r2SCAN+U predicts that Mn9Al2Si8O32H8 in P-1 has an average electron effective mass of 0.48 mₑ.
r2SCAN meta-GGA gives W4Ta in R-3m (remark: without LO-TO splitting) a highest-frequency Γ mode without LO–TO splitting of 203 cm-1.
r2SCAN meta-GGA gives the AlN(10-10)/ZrRu2 interface a γ_int of 1.89 J/m².
r2SCAN meta-GGA predicts that TlRbS2 in I4/mcm has a magnetic moment per atom of 0.0 μB per atom.
r2SCAN+rVV10 predicts that Bi5LaCa2 in I4/mmm (remark: metallic, and in good metals electrons carry most of the heat) has a B/G ratio of 3.33, a speed of sound (longitudinal) of 2.89 km/s, a transverse speed of sound of 1.34 km/s, an average sound velocity of 1.51 km/s, a Debye temperature TD of 143 K and a minimum lattice thermal conductivity of 0.32 W/(m K).
r2SCAN+rVV10 predicts that VS2 in P6_3mc has a density ρ of 3.57 g/cc.
HSE06 hybrid DFT predicts that BiAg3S4 in I-42m has a lowest optical-branch frequency at the BZ center (negative for an imaginary mode) of 28.47 cm-1.
evGW0@r2SCAN predicts that TiAl2MnO6 in R3 (remark: not the ground state) has a calculated Eg of 4.0 eV.